BaMg2Sn2 (P4/nmm); DFT-r2SCAN; D(EF) with spin-orbit interaction 0.17 per eV per atom
Ba2CaSn2 (C2/m, #12); DFT-r2SCAN; D(EF) with spin-orbit interaction 0.09 per eV per atom
Au4In2SnBi (Fmmm, #69); DFT-r2SCAN; D(EF) with spin-orbit interaction 0.39 per eV per atom
La8PdSn2 (C2/m, #12); DFT-r2SCAN; D(EF) with spin-orbit interaction 0.92 per eV per atom